r2SCAN+rVV10 run on orthorhombic FePd5 (Cmmm) finished: M_tot per f.u. = 5.17 μ_B
r2SCAN meta-GGA run on orthorhombic TaNiH2 (Cmcm) finished: magnetic moment = 0.00 μB per formula unit
r2SCAN meta-GGA run on tetragonal Ta6Ni16Ga4Ge3 (I4/mmm) finished: total spin moment = 0.00 μB/formula unit
r2SCAN meta-GGA run on orthorhombic Pm2Se3 (Pnma) (remark: 4f moments left out) finished: magnetic moment = 0.00 μB/formula unit
DFT (PBEsol) run on triclinic GdSc5TeO12 (P1) (remark: another spin order may be lower) finished: total magnetic moment = 7.00 μB/formula unit
r2SCAN meta-GGA run on orthorhombic TlBa2Ca3Cu4O11 (Pmm2) finished: total magnetic moment = 0.00 μB per formula unit
r2SCAN meta-GGA run on rhombohedral CsScV2O7 (R3m) finished: total magnetic moment per formula unit = 0.00 μB
r2SCAN+rVV10 run on monoclinic La2Cu2Te3Se (P21) finished: magnetic moment = 0.00 μB/formula unit
rev-vdW-DF2 run on HfGeTe (P4/nmm) finished: M_tot per f.u. = 0.00 μ_B
DFT (PBE) run on cubic cesium sodium yttrium fluoride (Cs2NaYF6) (Fm-3m) finished: magnetic moment = 0.00 μB per formula unit
r2SCAN meta-GGA run on orthorhombic Nb2Ni3Ru3 (Pmmm) finished: magnetic moment per formula unit = 0.54 μB
r2SCAN+rVV10 run on rhombohedral GaVCl3 (R3c) finished: net magnetic moment = 0.00 μB/formula unit
r2SCAN meta-GGA run on MgScO(BO3) (Pmc21) finished: total spin moment = 0.00 μB/formula unit
DFT (PBEsol) run on orthorhombic MgFeAlO4 (Imma) (remark: not the ground state) finished: total magnetic moment = 5.00 μB per formula unit
r2SCAN meta-GGA run on tetragonal TcFe5 (P4/mmm) finished: total magnetic moment = 12.59 μB/formula unit
rSCAN run on orthorhombic MnFeNi2 (Pmmm) (remark: another spin order may be lower) finished: total magnetic moment = 8.25 μB/formula unit